r2SCAN+rVV10 run on Li2ZnS2 in P3m1 finished: shear modulus G = 13 GPa, elastic modulus (E) = 36 GPa
r²SCAN run on In2GaAlS6 in C2/c finished: shear modulus G = 19.0 GPa, elastic modulus (E) = 48.3 GPa, Poisson's ratio ν = 0.27, mass per unit volume = 3.73 g/cm^3, hydrostatic bulk modulus = 33.2 GPa, universal anisotropic index = 1.2
r²SCAN run on La5Bi2O6 in I4/mmm finished: shear modulus G = 26 GPa, elastic modulus (E) = 68 GPa
r²SCAN run on CsRaBiTeO6 in P42/mmc finished: shear modulus G = 67 GPa, elastic modulus (E) = 169 GPa
r²SCAN run on GdRh2 in Fd-3m finished: shear modulus G = 62.0 GPa, elastic modulus (E) = 165 GPa, Poisson's ratio ν = 0.33, mass per unit volume = 11.3 g/cm^3, hydrostatic bulk modulus = 163 GPa, universal anisotropic index = 0.36
r²SCAN run on La3In2Ga3O12 in Ia-3d finished: shear modulus G = 65.2 GPa, elastic modulus (E) = 171 GPa, Poisson's ratio ν = 0.31, mass per unit volume = 6.39 g/cm^3, hydrostatic bulk modulus = 149 GPa, universal anisotropic index = 0.02
r²SCAN run on CaAuZnGa2 in Imm2 finished: shear modulus G = 27.4 GPa, elastic modulus (E) = 73.2 GPa, Poisson's ratio ν = 0.34, mass per unit volume = 7.50 g/cm^3, hydrostatic bulk modulus = 73.8 GPa, universal anisotropic index = 0.29
r²SCAN run on Al3O4F in Cc finished: shear modulus G = 124 GPa, elastic modulus (E) = 308 GPa, Poisson's ratio ν = 0.25, mass per unit volume = 3.81 g/cm^3, hydrostatic bulk modulus = 203 GPa, universal anisotropic index = 0.14